Calculated properties

Compound; Symmetry; Theory; Result
α-Zr; P63/mmc; LDA; "volume of the conventional unit cell 43.29 Å³; number of atoms in the cell 2"
monoclinic Ge3Si3N8; Cc, #9; GGA-PBEsol; "volume of the conventional unit cell 642.1 Å³; number of formula units Z 4"
trigonal Nb3C2; P-3m1, #164; r²SCAN+rVV10; volume of the conventional unit cell (5 atoms) 65.00 Å³
tetragonal LiMn2FeO4; I-42m, #121; r²SCAN+U; "volume of the conventional unit cell 194.4 Å³; number of formula units Z 2"
monoclinic CuCd(SeO3)2; P2_1/c, #14; PBE+D3; "volume of the conventional unit cell 575.2 Å³; number of atoms in the cell 40; volume per atom 14.38 Å³"
orthorhombic ZnFeO2; Pca2_1, #29; r²SCAN+U; "volume of the conventional unit cell (16 atoms) 194.1 Å³; volume per atom 12.13 Å³"
BaLaYSiO3N2; Fmmm; r²SCAN; "volume of the conventional unit cell (Z = 8) 1022 Å³; volume per atom 14.19 Å³"
famatinite Cu3SbS4; I-42m, #121; r²SCAN; "volume of the conventional unit cell 309.7 Å³; number of atoms in the cell 16; volume per atom 19.36 Å³"
monoclinic V2O5; P2_1/m, #11; r²SCAN+U+rVV10; "volume of the conventional unit cell (28 atoms) 340.8 Å³; volume per atom 12.17 Å³"
Pd3Pt2Sn2; C2/m; r²SCAN; volume of the conventional unit cell (Z = 2) 234.1 Å³
Ag3CuHf2O6; P63; r²SCAN; volume of the conventional unit cell (24 atoms) 346.8 Å³
rhombohedral BeZnS2; R3m, #160; GGA-PBEsol; "volume of the conventional unit cell (hexagonal axes) 200.2 Å³; number of formula units Z 3"
monoclinic InSb2Se4Cl; C2/m, #12; r²SCAN; "volume of the conventional unit cell 903.7 Å³; number of atoms in the cell 32; volume per atom 28.24 Å³"
rhombohedral CsRbS; R-3m, #166; PET-OMAD-S (machine-learned potential); "volume of the conventional unit cell (hexagonal axes) 724.6 Å³; number of formula units Z 6"
hexagonal Sc2Al; P6_3/mmc, #194; PET-OMAD-S (machine-learned potential); "volume of the conventional unit cell 123.9 Å³; number of atoms in the cell 6"
monoclinic Sc8InSe6S6; C2/m, #12; r²SCAN; "volume of the conventional unit cell 1005 Å³; number of atoms in the cell 42; volume per atom 23.94 Å³"
PtPd2; I4/mmm; r²SCAN; volume of the conventional unit cell (6 atoms) 90.07 Å³
delafossite AgInO2; -; PBE+D3; "volume of the conventional unit cell (hexagonal axes) 179.4 Å³; number of formula units Z 3; volume per atom 14.95 Å³"
rhombohedral Bi2Cu3S5; R-3m, #166; r²SCAN; "volume of the conventional unit cell (hexagonal axes) 1277 Å³; number of atoms in the cell 60"
CsLa4Sb3SeS; R3m; HSE06; volume of the conventional unit cell (hexagonal axes, 30 atoms) 1051 Å³
tetragonal Cu3SbSe4; I-42m, #121; r²SCAN; "volume of the conventional unit cell 362.1 Å³; number of formula units Z 2; volume per atom 22.63 Å³"
TiHf; Pmma; PET-OMat-S (machine-learned potential); "volume of the conventional unit cell 79.64 Å³; number of formula units Z 2"
orthorhombic Fr4RbBr5; Immm, #71; GGA-PBEsol; "volume of the conventional unit cell 951.1 Å³; number of atoms in the cell 20"
triclinic TaNbMo8; P-1, #2; HSE06; "volume of the conventional unit cell 158.3 Å³; number of formula units Z 1; volume per atom 15.83 Å³"